Calculated properties

Q: What does MS2 give for demicheleite-(I) (BiSI)?
A: The cell volume V is 382.8 Å³ and the number of atoms in the cell is 12.